Computed values

Crystal; Symmetry; Functional; Solar absorptance at zero transmittance [%]; T_lum (film thickness 10 nm) [%]; Hyperbolic spectral bandwidth Δ(ħω) [eV]; Mean imaginary part of the interband dielectric function from 800 to 2500 nm
La4SnBi2Te; I-4m2; r²SCAN+rVV10; 61; 40; 0.00; 15
AuBaTe2; I-42d; r²SCAN+rVV10; 68; 52; 0.00; 5.3
Al2Sr3Ge3; Cmcm; DFT-r2SCAN; 54; 24; 0.00; 15
ZnSrAs2; Pnma; DFT-r2SCAN; 64; 43; 0.00; 7.3